DFT results

formula  symmetry  case  method  remark  total magnetic moment per atom [μB per atom]
CaFe<sub>2</sub>Si<sub>2</sub>  I4/mmm, tetragonal  +2% uniaxial strain along [100], other dimensions held  PBEsol+SOC  -  0.56
DyWO<sub>4</sub>  Cmmm, orthorhombic  -  DFT-HSE06  -  0.67
Gd<sub>6</sub>CoCl<sub>10</sub>  P-1, triclinic  -  r2SCAN+rVV10  -  0.00
Rb2VCl3F  Immm  +2.4% uniaxial strain along [001], other dimensions held  PBE0-1/3  not the ground state  0.43
La<sub>2</sub>N  R-3m, rhombohedral  -  r2SCAN+rVV10  -  0.25
LuHgPb  Cmmm  -  DFT-r2SCAN  -  0.00
NbMoSe<sub>2</sub>Te<sub>2</sub>  P3m1, trigonal  -  DFT-HSE06  -  0.15
Ta5PtC4  P63/mmc  -  DFT-PBEsol  -  0.00
LaTa<sub>2</sub>O<sub>6</sub>  P4/mmm, tetragonal  -  DFT-r2SCAN  -  0.00
CoNiPd<sub>4</sub>Si<sub>3</sub>  Amm2, orthorhombic  -  DFT-r2SCAN  the magnetic order is undecided  0.18
CaMo<sub>5</sub>O<sub>8</sub>  P2<sub>1</sub>/c, monoclinic  -  r2SCAN+U  -  0.00
MgHfSb<sub>2</sub>F<sub>12</sub>  P3, trigonal  -  rev-vdW-DF2  -  0.00